{"compound": "low-temperature orthorhombic lanthanum copper oxide", "method": "DFT-PBEsol", "volume of the conventional unit cell [Å³]": 373.7, "number of atoms in the cell": 28}
{"compound": "PZT 75/25", "space_group": "Pm", "method": "r2SCAN+rVV10", "volume of the conventional unit cell (20 atoms) [Å³]": 280.8}
{"compound": "Ni₃Sn₄", "space_group": "C2/m", "method": "SevenNet-0 (machine-learned potential)", "volume of the conventional unit cell [Å³]": 256.2, "number of atoms in the cell": 14}
{"compound": "LaMnC₂", "space_group": "P4₁", "method": "PET-OMat-S (machine-learned potential)", "volume of the conventional unit cell (Z = 4) [Å³]": 226.3, "volume per atom [Å³]": 14.14}
{"compound": "CaTiIr₂Ge", "space_group": "I4̄m2", "method": "DFT (r2SCAN)", "volume of the conventional unit cell (Z = 2) [Å³]": 184.8, "volume per atom [Å³]": 18.48}
{"compound": "YTaB4", "space_group": "P6/mmm", "method": "DFT (r2SCAN)", "volume of the conventional unit cell [Å³]": 61.92, "number of atoms in the cell": 6}
{"compound": "Co₂Al₃", "space_group": "P3̄m1", "method": "MEAM (force field)", "volume of the conventional unit cell [Å³]": 68.17, "number of atoms in the cell": 5, "volume per atom [Å³]": 13.63}
{"compound": "barium zirconium oxide", "space_group": "I4/mcm", "method": "DFT-PBEsol", "volume of the conventional unit cell [Å³]": 292.8, "number of atoms in the cell": 20, "volume per atom [Å³]": 14.64}
{"compound": "SrPtAl", "space_group": "Pnma", "method": "DFT (r2SCAN)", "volume of the conventional unit cell (Z = 4) [Å³]": 273.0}
{"compound": "Sn₂CGe", "space_group": "R3m", "method": "DFT-PBE", "volume of the conventional unit cell (hexagonal axes, Z = 3) [Å³]": 275.0, "volume per atom [Å³]": 22.91}
{"compound": "CsYSe2", "space_group": "P-3m1", "method": "DFT-PBEsol", "volume of the conventional unit cell (Z = 1) [Å³]": 126.5}
{"compound": "tungsten silicide", "space_group": "P6/mmm", "method": "DFT-PBE", "volume of the conventional unit cell [Å³]": 41.85, "number of atoms in the cell": 3}
{"compound": "dipotassium pentafluoroaluminate", "space_group": "P4/mmm", "method": "DFT (LDA)", "volume of the conventional unit cell (8 atoms) [Å³]": 116.7}
{"compound": "BeBr2", "space_group": "Ibam", "method": "r2SCAN+D3(BJ)", "volume of the conventional unit cell [Å³]": 316.8, "number of atoms in the cell": 12}
{"compound": "SbSF", "space_group": "Pnma", "method": "r2SCAN+rVV10", "volume of the conventional unit cell (12 atoms) [Å³]": 230.2, "volume per atom [Å³]": 19.18}
{"compound": "Rb₂HgF₄", "space_group": "I4/mmm", "method": "SevenNet-0+D3(BJ) (machine-learned potential)", "volume of the conventional unit cell (14 atoms) [Å³]": 295.9}
{"compound": "InAlO₃", "space_group": "Pm3̄m", "method": "MS2", "volume of the conventional unit cell (5 atoms) [Å³]": 49.73}
{"compound": "Li₃VS₂Se₂", "space_group": "Cmm2", "method": "vdW-DF2", "volume of the conventional unit cell [Å³]": 448.2, "number of formula units Z": 2}
{"compound": "dicesium carbonate", "space_group": "P6₃/mmc", "method": "DFT (r2SCAN)", "volume of the conventional unit cell (12 atoms) [Å³]": 258.5}
{"compound": "K₄Np₃TiS₈", "space_group": "R3̄m", "method": "r2SCAN+rVV10", "volume of the conventional unit cell (hexagonal axes, 48 atoms) [Å³]": 1223}
{"compound": "Ta8Nb2VMo", "space_group": "I4/mmm", "method": "DFT-PBEsol", "volume of the conventional unit cell (Z = 2) [Å³]": 410.1, "volume per atom [Å³]": 17.09}
{"compound": "YBiTe₃", "space_group": "R3m", "method": "MACE-MPA-0+D3(BJ) (machine-learned potential)", "volume of the conventional unit cell (hexagonal axes) [Å³]": 499.3, "number of atoms in the cell": 15, "volume per atom [Å³]": 33.28}
{"compound": "LaAuS₂", "space_group": "Pmma", "method": "PET-MAD-S 1.6 (machine-learned potential)", "volume of the conventional unit cell (8 atoms) [Å³]": 202.4}
{"compound": "anti-Ruddlesden-Popper Ca4Sb2O", "space_group": "I4/mmm", "method": "DFT-PBEsol", "volume of the conventional unit cell [Å³]": 348.8, "number of atoms in the cell": 14}